DFT results

Task: estimate the HSE06 with spin–orbit coupling result for valence-band holes in tetragonal In$_{2}$TeSe$_{4}$ (I4/m).
Answer: Seebeck coefficient S at T = 300 K and doping concentration 1e+18 cm⁻³ 707 μV K⁻¹, Seebeck coefficient S at T = 300 K and doping concentration 1e+19 cm⁻³ 509 μV K⁻¹, Seebeck coefficient S at T = 300 K and doping concentration 1e+20 cm⁻³ 312 μV K⁻¹ and Seebeck coefficient S at T = 300 K and doping concentration 1e+21 cm⁻³ 129 μV K⁻¹

Q: What does HSE06 with spin–orbit coupling give for valence-band holes in rhombohedral CdZn$_{4}$Se$_{5}$ (R3m)?
A: The Seebeck coefficient S at T = 300 K and doping concentration 1e+18 cm⁻³ is 434 μV K⁻¹, the Seebeck coefficient S at T = 300 K and doping concentration 1e+19 cm⁻³ is 238 μV K⁻¹, the Seebeck coefficient S at T = 300 K and doping concentration 1e+20 cm⁻³ is 72 μV K⁻¹ and the Seebeck coefficient S at T = 300 K and doping concentration 1e+21 cm⁻³ is 29 μV K⁻¹.

Task: estimate the r2SCAN with spin–orbit coupling result for holes in Na2ZnAlF7 (Imma).
Answer: Seebeck coefficient S at T = 300 K and doping concentration 1e+18 cm⁻³ 668 μV K⁻¹, Seebeck coefficient S at T = 300 K and doping concentration 1e+19 cm⁻³ 470 μV K⁻¹, Seebeck coefficient S at T = 300 K and doping concentration 1e+20 cm⁻³ 276 μV K⁻¹ and Seebeck coefficient S at T = 300 K and doping concentration 1e+21 cm⁻³ 107 μV K⁻¹

Task: estimate the r2SCAN with spin–orbit coupling result for conduction electrons in tetragonal BaSrF$_{4}$ (I4$_{1}$/amd).
Answer: Seebeck coefficient S at T = 300 K and doping concentration 1e+18 cm⁻³ -409 μV K⁻¹, Seebeck coefficient S at T = 300 K and doping concentration 1e+19 cm⁻³ -218 μV K⁻¹ and Seebeck coefficient S at T = 300 K and doping concentration 1e+20 cm⁻³ -71 μV K⁻¹

Q: What does r2SCAN with spin–orbit coupling give for electrons in CdO (F-43m) (remark: The undoped crystal's own electrons and holes change the coefficient by 10 μV/K or more up to 10¹⁸ per cm³ at 300 K, up to 10¹⁹ at 600 K and up to 10¹⁹ at 900 K, and the second set's often at heavier doping and lower temperature too. Those values hang on the gap, and on giving electrons and holes the same relaxation time. r2SCAN usually makes a gap too narrow. HSE06 gives these bands a gap of 0.97 eV)?
A: The Seebeck coefficient S at T = 300 K and doping concentration 1e+18 cm⁻³ is -90 μV K⁻¹ and the Seebeck coefficient S at T = 300 K and doping concentration 1e+19 cm⁻³ is -58 μV K⁻¹.

Task: estimate the r2SCAN with spin–orbit coupling result for holes in KCuO2 (Cmcm) (remark: The undoped crystal's own electrons and holes change the coefficient by 10 μV/K or more up to 10¹⁸ per cm³ at 900 K, and the second set's often at heavier doping and lower temperature too. Those values hang on the gap, and on giving electrons and holes the same relaxation time. r2SCAN usually makes a gap too narrow. HSE06 gives these bands a gap of 2.97 eV).
Answer: Seebeck coefficient S at T = 300 K and doping concentration 1e+18 cm⁻³ 744 μV K⁻¹, Seebeck coefficient S at T = 300 K and doping concentration 1e+19 cm⁻³ 545 μV K⁻¹, Seebeck coefficient S at T = 300 K and doping concentration 1e+20 cm⁻³ 348 μV K⁻¹ and Seebeck coefficient S at T = 300 K and doping concentration 1e+21 cm⁻³ 159 μV K⁻¹

Task: estimate the r2SCAN with spin–orbit coupling result for conduction electrons in WC-type NbN (remark: The undoped crystal's own electrons and holes change the coefficient by 10 μV/K or more up to 10²¹ per cm³ at 300 K, up to 10²¹ at 600 K and up to 10²¹ at 900 K, and the second set's often at heavier doping and lower temperature too. Those values, of which some even have their sign reversed, hang on the overlap, and on giving electrons and holes the same relaxation time. r2SCAN can close a real gap. HSE06 gives these bands no gap).
Answer: Seebeck coefficient S at T = 300 K and doping concentration 1e+18 cm⁻³ 29 μV K⁻¹, Seebeck coefficient S at T = 300 K and doping concentration 1e+19 cm⁻³ 29 μV K⁻¹, Seebeck coefficient S at T = 300 K and doping concentration 1e+20 cm⁻³ 26 μV K⁻¹ and Seebeck coefficient S at T = 300 K and doping concentration 1e+21 cm⁻³ -21 μV K⁻¹

Task: estimate the r2SCAN with spin–orbit coupling result for conduction electrons in orthorhombic NaOH.
Answer: Seebeck coefficient S at T = 300 K and doping concentration 1e+18 cm⁻³ -406 μV K⁻¹, Seebeck coefficient S at T = 300 K and doping concentration 1e+19 cm⁻³ -215 μV K⁻¹ and Seebeck coefficient S at T = 300 K and doping concentration 1e+20 cm⁻³ -70 μV K⁻¹

Task: estimate the HSE06 with spin–orbit coupling result for valence-band holes in cubic AgSbO$_{3}$ (Fd$\bar{3}$m) (remark: The holes are so heavy that they may hop rather than move in bands, which the calculation assumes).
Answer: Seebeck coefficient S at T = 300 K and doping concentration 1e+18 cm⁻³ 775 μV K⁻¹, Seebeck coefficient S at T = 300 K and doping concentration 1e+19 cm⁻³ 577 μV K⁻¹, Seebeck coefficient S at T = 300 K and doping concentration 1e+20 cm⁻³ 384 μV K⁻¹ and Seebeck coefficient S at T = 300 K and doping concentration 1e+21 cm⁻³ 219 μV K⁻¹

Q: What does HSE06 with spin–orbit coupling give for conduction electrons in monoclinic Al$_{2}$Se$_{3}$ (Cc)?
A: The Seebeck coefficient S at T = 300 K and doping concentration 1e+18 cm⁻³ is -307 μV K⁻¹, the Seebeck coefficient S at T = 300 K and doping concentration 1e+19 cm⁻³ is -132 μV K⁻¹, the Seebeck coefficient S at T = 300 K and doping concentration 1e+20 cm⁻³ is -89 μV K⁻¹ and the Seebeck coefficient S at T = 300 K and doping concentration 1e+21 cm⁻³ is -44 μV K⁻¹.

Task: estimate the r2SCAN with spin–orbit coupling result for valence-band holes in monoclinic Y$_{3}$ScS$_{6}$ (P2$_{1}$/m).
Answer: Seebeck coefficient S at T = 300 K and doping concentration 1e+18 cm⁻³ 496 μV K⁻¹, Seebeck coefficient S at T = 300 K and doping concentration 1e+19 cm⁻³ 299 μV K⁻¹ and Seebeck coefficient S at T = 300 K and doping concentration 1e+20 cm⁻³ 120 μV K⁻¹

Q: What does HSE06 with spin–orbit coupling give for electrons in wurtzite AlP (P63mc)?
A: The Seebeck coefficient S at T = 300 K and doping concentration 1e+18 cm⁻³ is -506 μV K⁻¹, the Seebeck coefficient S at T = 300 K and doping concentration 1e+19 cm⁻³ is -310 μV K⁻¹, the Seebeck coefficient S at T = 300 K and doping concentration 1e+20 cm⁻³ is -140 μV K⁻¹ and the Seebeck coefficient S at T = 300 K and doping concentration 1e+21 cm⁻³ is -60 μV K⁻¹.

Task: estimate the HSE06 with spin–orbit coupling result for valence-band holes in orthorhombic Ge$_{4}$Se$_{3}$S (Pmn2$_{1}$).
Answer: Seebeck coefficient S at T = 300 K and doping concentration 1e+18 cm⁻³ 530 μV K⁻¹, Seebeck coefficient S at T = 300 K and doping concentration 1e+19 cm⁻³ 335 μV K⁻¹, Seebeck coefficient S at T = 300 K and doping concentration 1e+20 cm⁻³ 155 μV K⁻¹ and Seebeck coefficient S at T = 300 K and doping concentration 1e+21 cm⁻³ 54 μV K⁻¹

Q: What does r2SCAN with spin–orbit coupling give for valence-band holes in tetragonal K$_{3}$(SeO$_{4}$)F (I4/mcm)?
A: The Seebeck coefficient S at T = 300 K and doping concentration 1e+18 cm⁻³ is 768 μV K⁻¹, the Seebeck coefficient S at T = 300 K and doping concentration 1e+19 cm⁻³ is 570 μV K⁻¹, the Seebeck coefficient S at T = 300 K and doping concentration 1e+20 cm⁻³ is 372 μV K⁻¹ and the Seebeck coefficient S at T = 300 K and doping concentration 1e+21 cm⁻³ is 179 μV K⁻¹.

Task: estimate the r2SCAN with spin–orbit coupling result for electrons in RbLi2(NH2)3 (Cmcm).
Answer: Seebeck coefficient S at T = 300 K and doping concentration 1e+18 cm⁻³ -401 μV K⁻¹, Seebeck coefficient S at T = 300 K and doping concentration 1e+19 cm⁻³ -211 μV K⁻¹ and Seebeck coefficient S at T = 300 K and doping concentration 1e+20 cm⁻³ -68 μV K⁻¹

Q: What does r2SCAN with spin–orbit coupling give for conduction electrons in cubic Ca$_{4}$Ta$_{6}$O$_{19}$ (I23)?
A: The Seebeck coefficient S at T = 300 K and doping concentration 1e+18 cm⁻³ is -442 μV K⁻¹, the Seebeck coefficient S at T = 300 K and doping concentration 1e+19 cm⁻³ is -249 μV K⁻¹, the Seebeck coefficient S at T = 300 K and doping concentration 1e+20 cm⁻³ is -90 μV K⁻¹ and the Seebeck coefficient S at T = 300 K and doping concentration 1e+21 cm⁻³ is -23 μV K⁻¹.

Q: What does r2SCAN with spin–orbit coupling give for conduction electrons in tetragonal MgC$_{2}$ (P4$_{2}$/mnm)?
A: The Seebeck coefficient S at T = 300 K and doping concentration 1e+18 cm⁻³ is -408 μV K⁻¹, the Seebeck coefficient S at T = 300 K and doping concentration 1e+19 cm⁻³ is -216 μV K⁻¹ and the Seebeck coefficient S at T = 300 K and doping concentration 1e+20 cm⁻³ is -70 μV K⁻¹.

Task: estimate the r2SCAN with spin–orbit coupling result for holes in half-Heusler ScPdBi (F-43m) (remark: The undoped crystal's own electrons and holes change the coefficient by 10 μV/K or more up to 10¹⁹ per cm³ at 300 K, up to 10²⁰ at 600 K and up to 10²⁰ at 900 K, and the second set's often at heavier doping and lower temperature too. Those values hang on the gap, and on giving electrons and holes the same relaxation time. HSE06 gives these bands a gap of 0.24 eV).
Answer: Seebeck coefficient S at T = 300 K and doping concentration 1e+18 cm⁻³ 162 μV K⁻¹, Seebeck coefficient S at T = 300 K and doping concentration 1e+19 cm⁻³ 246 μV K⁻¹, Seebeck coefficient S at T = 300 K and doping concentration 1e+20 cm⁻³ 99 μV K⁻¹ and Seebeck coefficient S at T = 300 K and doping concentration 1e+21 cm⁻³ 26 μV K⁻¹

Q: What does r2SCAN with spin–orbit coupling give for conduction electrons in monoclinic Ca$_{2}$(BO$_{3}$)Cl (P2$_{1}$/c)?
A: The Seebeck coefficient S at T = 300 K and doping concentration 1e+18 cm⁻³ is -404 μV K⁻¹, the Seebeck coefficient S at T = 300 K and doping concentration 1e+19 cm⁻³ is -214 μV K⁻¹, the Seebeck coefficient S at T = 300 K and doping concentration 1e+20 cm⁻³ is -71 μV K⁻¹ and the Seebeck coefficient S at T = 300 K and doping concentration 1e+21 cm⁻³ is -37 μV K⁻¹.

Task: estimate the r2SCAN with spin–orbit coupling result for valence-band holes in monoclinic Bi$_{4}$Ti$_{3}$O$_{12}$ (Cc) (remark: The holes are so heavy that they may hop rather than move in bands, which the calculation assumes).
Answer: Seebeck coefficient S at T = 300 K and doping concentration 1e+18 cm⁻³ 694 μV K⁻¹, Seebeck coefficient S at T = 300 K and doping concentration 1e+19 cm⁻³ 496 μV K⁻¹, Seebeck coefficient S at T = 300 K and doping concentration 1e+20 cm⁻³ 301 μV K⁻¹ and Seebeck coefficient S at T = 300 K and doping concentration 1e+21 cm⁻³ 129 μV K⁻¹

Q: What does r2SCAN with spin–orbit coupling give for conduction electrons in orthorhombic BaSr$_{3}$O$_{4}$ (Cmmm)?
A: The Seebeck coefficient S at T = 300 K and doping concentration 1e+18 cm⁻³ is -476 μV K⁻¹, the Seebeck coefficient S at T = 300 K and doping concentration 1e+19 cm⁻³ is -285 μV K⁻¹, the Seebeck coefficient S at T = 300 K and doping concentration 1e+20 cm⁻³ is -131 μV K⁻¹ and the Seebeck coefficient S at T = 300 K and doping concentration 1e+21 cm⁻³ is -37 μV K⁻¹.

Task: estimate the r2SCAN with spin–orbit coupling result for valence-band holes in orthorhombic NbIrGe (Pnma) (remark: The undoped crystal's own electrons and holes change the coefficient by 10 μV/K or more up to 10²¹ per cm³ at 300 K, up to 10²¹ at 600 K and up to 10²¹ at 900 K, and the second set's often at heavier doping and lower temperature too. Those values, of which some even have their sign reversed, hang on the overlap, and on giving electrons and holes the same relaxation time).
Answer: Seebeck coefficient S at T = 300 K and doping concentration 1e+18 cm⁻³ 1 μV K⁻¹, Seebeck coefficient S at T = 300 K and doping concentration 1e+19 cm⁻³ 1 μV K⁻¹, Seebeck coefficient S at T = 300 K and doping concentration 1e+20 cm⁻³ 1 μV K⁻¹ and Seebeck coefficient S at T = 300 K and doping concentration 1e+21 cm⁻³ 1 μV K⁻¹

Q: What does HSE06 with spin–orbit coupling give for valence-band holes in tetragonal CaRu$_{2}$P$_{2}$ (I4/mmm)?
A: The Seebeck coefficient S at T = 300 K and doping concentration 1e+18 cm⁻³ is -1 μV K⁻¹, the Seebeck coefficient S at T = 300 K and doping concentration 1e+19 cm⁻³ is -1 μV K⁻¹, the Seebeck coefficient S at T = 300 K and doping concentration 1e+20 cm⁻³ is -1 μV K⁻¹ and the Seebeck coefficient S at T = 300 K and doping concentration 1e+21 cm⁻³ is -1 μV K⁻¹.

Q: What does HSE06 with spin–orbit coupling give for electrons in magnesite (MgCO3) (R-3c)?
A: The Seebeck coefficient S at T = 300 K and doping concentration 1e+18 cm⁻³ is -567 μV K⁻¹, the Seebeck coefficient S at T = 300 K and doping concentration 1e+19 cm⁻³ is -370 μV K⁻¹, the Seebeck coefficient S at T = 300 K and doping concentration 1e+20 cm⁻³ is -183 μV K⁻¹ and the Seebeck coefficient S at T = 300 K and doping concentration 1e+21 cm⁻³ is -55 μV K⁻¹.